{"compound": "magnesium carbodiimide", "space_group": "R-3m, No. 166", "method": "diffusion Monte Carlo on cohesion (with LDA's fixed nodes, against r2SCAN)", "correction by diffusion Monte Carlo to the cohesive energy [eV per atom]": -0.05}
{"compound": "Zn3ScAlO6", "space_group": "R3m", "method": "r2SCAN", "vibrational free energy (50 K) [meV/atom]": 69, "vibrational free energy (100 K) [meV/atom]": 67, "vibrational free energy (200 K) [meV/atom]": 60, "vibrational free energy (298 K) [meV/atom]": 45, "vibrational free energy (600 K) [meV/atom]": -36, "vibrational free energy (1000 K) [meV/atom]": -199}
{"compound": "Tl₂SrSnCl₆", "space_group": "R3, No. 146", "method": "r2SCAN+rVV10", "computed band gap [eV]": 3.4}
{"compound": "Zn₅SSe₃Te", "space_group": "R3m, No. 160", "method": "PBEsol", "hole mass (harmonic mean over directions) [m_e]": 0.246}
{"compound": "Zr₂NH₂", "space_group": "P-3m1, No. 164", "method": "r2SCAN", "field gradient Vzz (Zr) [×10²¹ V/m²]": 0.72, "field gradient's asymmetry (Zr)": 0.00, "quadrupole coupling size (Zr) [MHz]": 3.07, "highest NQR line (Zr) [MHz]": 0.922, "field gradient Vzz (N) [×10²¹ V/m²]": -0.35, "field gradient's asymmetry (N)": 0.00}
{"compound": "ZnCr₂GeO₆", "space_group": "R3, No. 146", "method": "r2SCAN+U", "quadrupole coupling size (Ge) [MHz]": 11.9, "highest NQR line (Ge) [MHz]": 1.99}
{"compound": "NaSrCa2Nb4O12", "space_group": "Pmmn", "method": "r2SCAN", "width of the clear window above the lowest plasmon [eV]": 2.56, "width of the hyperbolic range of photon energy [eV]": 0.00, "chroma C*": 58, "lightness L*": 31, "redness a*": 57, "yellowness b*": 7}
{"compound": "GeO", "space_group": "Pca21", "system": "interstitial H", "method": "r2SCAN+rVV10 with HSE06 band edges", "remark": "further charges may be stable", "transition level above valence band (+1/-1) [eV]": 1.16, "transition level below conduction band (+1/-1) [eV]": 1.55}
{"compound": "RbCd4P2As", "space_group": "R-3m", "method": "MACE-MPA-0 (machine-learned potential)", "shear modulus (Hill average) [GPa]": 16.42, "Young's modulus (Hill average) [GPa]": 42.89, "elastic constant C11 [GPa]": 70.82, "elastic constant C12 [GPa]": 34.08, "elastic constant C13 [GPa]": 21.87, "elastic constant C33 [GPa]": 46.49}
{"compound": "HfAgIn2", "space_group": "P4/mmm", "method": "r2SCAN", "resistivity times mean free path along worst axis [×10⁻¹⁶ Ω m²]": 19.4}
{"compound": "Rb₂Li₂TeSe", "space_group": "Imma, No. 74", "system": "uniaxial [001] strain of +2%, laterally clamped", "method": "PBEsol", "lowest optical phonon at the zone centre (negative if imaginary) [cm⁻¹]": 54.74, "mean electronic relative permittivity": 4.392, "long-wavelength refractive index (mean over directions)": 2.096}
{"compound": "FeNb3S6", "space_group": "P6322", "method": "r2SCAN", "permittivity at 633 nm (ε1)": 13, "permittivity at 633 nm (ε2)": 5.3}
{"compound": "C₁₂H₁₂Br₂CuN₂", "space_group": "C2/c, No. 15", "method": "r2SCAN+rVV10", "electrons per atom (filled shells, N 2p)": 3.5, "band centre from the valence band top (filled shells, N 2p) [eV]": -5.19, "electrons per atom (filled shells, H 1s)": 0.7, "band centre from the valence band top (filled shells, H 1s) [eV]": -5.93, "electrons per atom (filled shells, Cu 3d)": 9.4, "band centre from the valence band top (filled shells, Cu 3d) [eV]": -2.15}
{"compound": "olivine-type dicalcium germanate", "system": "O vacancy (V_{O}), 8d: 0.16, 0.54, 0.28", "method": "DD-RSH-CAM", "remark": "further charges may be stable", "transition level above valence band (+2/0) [eV]": 4.34, "transition level below conduction band (+2/0) [eV]": 3.35}
{"compound": "LaAg₂GaGe", "space_group": "P4/nmm, No. 129", "method": "r2SCAN", "states at the Fermi level per eV per atom of its element (La 5d)": 0.60, "states at the Fermi level per eV per atom of its element (La 4f)": 0.094, "states at the Fermi level per eV per atom of its element (Ag 4d)": 0.077, "states at the Fermi level per eV per atom of its element (Ga 4s)": 0.048, "states at the Fermi level per eV per atom of its element (Ga 4p)": 0.37, "states at the Fermi level per eV per atom of its element (Ge 4s)": 0.019}
{"compound": "Mo₃B₂", "space_group": "P4/mbm, No. 127", "system": "temp. 600 K", "method": "r2SCAN", "remark": "metallic, and in good metals electrons carry most of the heat; by r2SCAN, their part is 34 W/(m K) at 300 K; the lattice part leaves out scattering by electrons, so may be too high", "lattice thermal conductivity [W/(m K)]": 18, "isotopically pure lattice thermal conductivity [W/(m K)]": 29, "lattice thermal conductivity in 100 nm grains [W/(m K)]": 13, "lattice thermal diffusivity [mm²/s]": 5.2, "isochoric heat capacity [MJ/(m³ K)]": 3.42, "heat capacity weighted anharmonic linewidth percent of frequency": 0.44}
{"compound": "Mg₂In", "space_group": "P-1, No. 2", "method": "r2SCAN", "elastic constant (C45) [GPa]": 0.1, "elastic constant (C46) [GPa]": 0.7, "elastic constant (C56) [GPa]": 0.7}
{"compound": "LaPdSn₄", "space_group": "Cmcm, No. 63", "method": "PET-OMAD-S (machine-learned potential)", "lowest optical phonon at the zone centre (negative if imaginary) [cm⁻¹]": 33.71}
{"compound": "melt-quenched amorphous (Ta₂O₅)₀.₆₆₇(TiO₂)₀.₃₃₃", "method": "r2SCAN+rVV10", "remark": "a learned potential made the glass; this method failed its lab check; its conductivities tend to be low", "Allen-Feldman thermal conductivity (100 K) [W/(m K)]": 0.352, "Allen-Feldman thermal conductivity (150 K) [W/(m K)]": 0.478, "Allen-Feldman thermal conductivity (200 K) [W/(m K)]": 0.569, "Allen-Feldman thermal conductivity (250 K) [W/(m K)]": 0.637, "Allen-Feldman thermal conductivity (400 K) [W/(m K)]": 0.755, "Allen-Feldman thermal conductivity (500 K) [W/(m K)]": 0.795}
{"compound": "YRu₂IrC", "space_group": "P4/mmm, No. 123", "method": "r2SCAN", "colour CIELAB (L*)": 77, "colour CIELAB (a*)": -2, "colour CIELAB (b*)": -3, "colour CIELAB (C*)": 4}
{"compound": "Sr₂PtCu₃As₄", "space_group": "P-4m2, No. 115", "method": "r2SCAN", "formation energy [eV per atom]": -0.6}
{"compound": "Mo₃Si on a 3C-SiC(001) substrate", "method": "r2SCAN", "interface energy [J/m²]": 2.53}
{"compound": "gamma-ZrH", "space_group": "P42/mmc", "method": "r2SCAN", "formation energy [eV per atom]": -0.5}
{"compound": "RbLaSe₂(0001) [R-3m] grown on SrMg₂As₂(0001) [P-3m1]", "method": "r2SCAN+rVV10", "work of separation [J/m²]": 0.304, "shortest distance across [Å]": 3.01, "interface dipole [eV]": -2.68}